[r²SCAN+U+rVV10] KMnF4 (C2/m): volume of the conventional unit cell = 175.7 Å³, number of formula units Z = 2
[MACE-MPA-0+D3(BJ) (machine-learned potential)] rhombohedral Hg3S5Zn2 (R3m, no. 160): unit-cell volume (hexagonal axes) = 698.2 Å³, number of formula units Z = 3
[vdW-DF-cx] tetragonal AlNaO4Si (I-4, no. 82): unit cell volume = 188.2 Å³, number of formula units Z = 2
[PBE] hexagonal GeMnNb (P-62m, no. 189): volume of the conventional unit cell = 133.9 Å³, number of atoms in the cell = 9
[PBEsol] SrCaMg2Co2Ga4 (P4/mmm): unit cell volume (10 atoms) = 198.4 Å³
[PBE] monoclinic NiPt3Si4 (Pm, no. 6): unit cell volume = 116.8 Å³, number of atoms in the cell = 8, volume per atom = 14.60 Å³
[r²SCAN+U] monoclinic AuF3Fe2 (C2, no. 5): volume of the conventional unit cell (12 atoms) = 241.4 Å³
[r2SCAN] trigonal AlGaN2 (P3m1, no. 156): unit cell volume = 43.58 Å³, number of formula units Z = 1, volume per atom = 10.89 Å³
[PBE+U] tetragonal BFe9Ga4Gd (I4/mcm, no. 140): cell volume V = 813.0 Å³, number of formula units Z = 4, volume per atom = 13.55 Å³
[PBE+U] monoclinic Ag2Cr9O19 (C2/m, no. 12): cell volume (Z = 2) = 695.4 Å³
[PBEsol] rhombohedral As4Ga2In5N3 (R3m, no. 160): unit cell volume (hexagonal axes) = 876.7 Å³, number of atoms in the cell = 42
[PBEsol] tetragonal IrRh2V (P4/mmm, no. 123): unit cell volume (Z = 1) = 53.48 Å³
[LDA] Cs2NiAsI (Ima2): cell volume V (Z = 4) = 696.8 Å³
[N12] Fr2RbBiH6 (Fm-3m): volume of the conventional unit cell = 973.7 Å³, number of formula units Z = 4
[r2SCAN] sulvanite-type Cu3NbTe4: unit cell volume = 212.1 Å³, number of atoms in the cell = 8
[r2SCAN] monoclinic GaNa2Se6Tl (Cm, no. 8): unit-cell volume = 545.4 Å³, number of atoms in the cell = 20